Mo$_2$Al in #164
functional: LDA
electronic density of states near the Fermi level (within about 0.4 eV): 0.504 states/eV per atom

Li2PbPaCl8 in P-1
functional: r²SCAN+rVV10
separation of the two highest valence bands in the VBM spin channel: 2.20 eV
depth of the opposite-spin valence-band top below the VBM: 2.20 eV

full-Heusler Co$_2$VSn
functional: r2SCAN
rate of change of the top mode's frequency with pressure: 2.3 cm-1/GPa
γ$_i$ of the highest-frequency mode: 1.91
minimum mode Grüneisen parameter for frequencies at or above 50 cm-1: 1.91
bulk modulus: 191 GPa

CdPtGeO$_5$ in #15, antisite Cd on the Pt sublattice ($\mathrm{Cd_{Pt}}$), in equilibrium with the phases into which the crystal would decompose
functional: r²SCAN with HSE06 band edges
remark: further charges may be stable
defect formation enthalpy with the Fermi energy at midgap: 0.94 eV